Calculated properties

formula, space group, case, method, remark, surface energy [J/m2]
L21 InCu2Er, -, (331)-oriented surface, r2SCAN, -, 1.4
cubic SrAgBi intermetallic, #216, "(110)-oriented surface, 12.5 Å thick film", TM, doubtful: it includes the strain energy of another functional's geometry, 0.7
orthorhombic scandium zirconium nitride (Sc4ZrN5), #71, "(010)-oriented surface, terminated by Sc4ZrN5 over Sc4ZrN5", r2SCAN, -, 1.4
tetragonal Ta4Ru5Zn intermetallic, #123, "(110)-oriented surface, 4.5 Å thick film", PBEsol, -, 2.3
cubic EuSn3 intermetallic, #221, "(111)-oriented surface, terminated by EuSn3 over EuSn3", r2SCAN, -, 0.5
tetragonal LaRhIn5 intermetallic, #123, (113)-oriented surface, r2SCAN, -, 0.9
tetragonal lead lanthanum telluride (Pb4LaTe5), #139, (114)-oriented surface, r2SCAN, perhaps lowered by a distortion, 0.2
tetragonal titanium vanadium carbide (Ti2VC3), #139, "(100)-oriented surface, 6.0 Å thick film", PBEsol, -, 3.7
Nb3Ga2, P4/mbm, "(110) surface, ending in half a plane of Nb2Ga2 over Ga", r2SCAN, -, 2.6
tetragonal ordered Cd0.2Zn0.8Se, #119, "(100)-oriented surface, terminated by CdZn4Se5 over CdZn4Se5", r2SCAN, -, 0.4
orthorhombic Cd3B2O6, #58, "(001)-oriented surface, terminated by Cd over 2 O", r2SCAN, -, 0.9
D011 Al3Ni, -, "(001)-oriented surface, spin polarization neglected", r2SCAN, -, 1.4
tetragonal TbMn4Al8 intermetallic, #139, "(110)-oriented surface, terminated by half a layer of Mn over 2 Al", r2SCAN, -, 1.8
hexagonal hafnium tantalum tin carbide (Hf4Ta2Sn3C4), #194, (0001)-oriented surface, r2SCAN, -, 0.4
Sc3AsSe2, Immm, "(001) surface, ending in Se over Sc", r2SCAN, -, 0.9
monoclinic indium tin selenide (In2SnSe4), #12, "(20-1)-oriented surface, terminated by Se over In, Se and Sn", r2SCAN+rVV10, -, 0.4
Nd4Cu2O7, C2/m, (101) surface, r2SCAN, -, 0.9
tetragonal calcium nickel copper phosphide (CaNiCuP2), #129, "(103)-oriented surface, spin polarization neglected", r2SCAN, -, 0.8
Co3ZnN, Pm-3m, (211) surface, r2SCAN, -, 2.0
orthorhombic barium zinc arsenide (Ba2ZnAs2), #72, "(110)-oriented surface, terminated by Ba over As", r2SCAN+rVV10, -, 0.6
Al2HfO5, Cmcm, (011) surface, r2SCAN, -, 1.1
trigonal manganese cobalt copper germanide (MnCoCuGe2), #156, (10-10)-oriented surface, r2SCAN, -, 1.3
tetragonal YUPd6 intermetallic, #123, (111)-oriented surface, r2SCAN, -, 1.7
tetragonal MgCu2GeTe4, #121, (112)-oriented surface, r2SCAN, may be polar, 0.4